Calculated properties

formula & symmetry & functional & result \\
\hline
KAgTeF6 & #143 & r²SCAN & field gradient Vzz (Te) -29.5 ×10²¹ V/m²; field gradient's asymmetry (Te) 0.00 \\
NiRhPd4 & #12 & r²SCAN & field gradient Vzz (Ni) -3.20 ×10²¹ V/m²; field gradient's asymmetry (Ni) 0.52; quadrupole coupling size (Ni) 12.5 MHz; highest NQR line (Ni) 6.54 MHz; field gradient Vzz (Rh) -1.37 ×10²¹ V/m²; field gradient's asymmetry (Rh) 0.62 \\
TmOI & P4/nmm & r2SCAN+rVV10 & field gradient Vzz (O) 0.60 ×10²¹ V/m²; field gradient's asymmetry (O) 0.00; quadrupole coupling size (O) 0.373 MHz; highest NQR line (O) 0.112 MHz; field gradient Vzz (I) -5.14 ×10²¹ V/m²; field gradient's asymmetry (I) 0.00 \\
LiPd6Pt & #225 & r²SCAN & field gradient Vzz (Li) 0.00 ×10²¹ V/m²; field gradient Vzz (Pd) 1.94 ×10²¹ V/m²; field gradient's asymmetry (Pd) 0.82; quadrupole coupling size (Pd) 31.0 MHz; highest NQR line (Pd) 8.43 MHz; field gradient Vzz (Pt) 0.00 ×10²¹ V/m² \\